Simulation summary

* SnGe₃ (P4̄m2): PBEsol unit cell volume (4 atoms) 103.8 Å³
* SrIr₅ (P6/mmm): HSE06 unit-cell volume (Z = 1) 105.5 Å³
* Os₂Si₃ (osmium sesquisilicide) (Pbcn): PET-OMATPES (a learned potential that was trained on r²SCAN), at its own relaxed structure and not DFT's volume of the conventional unit cell (40 atoms) 563.6 Å³
* ClI (P21/c): HSE06+D3 cell volume (Z = 4) 358.1 Å³, volume per atom 44.76 Å³